When CaGdHg<sub>2</sub> (space group Fm-3m) (gap: HSE06) is calculated with an index that was given by hand (remark: with an index that was given by hand), the mask's difference in best focus between two pitches is 14.1 nm, the thickness for an optical density of 3 at 193 nm is 100 nm, the contrast of the mask's dense lines is 96.0 %, the film's refractive index n at 193 nm is 0.98 and the film's extinction coefficient k at 193 nm is 1.12.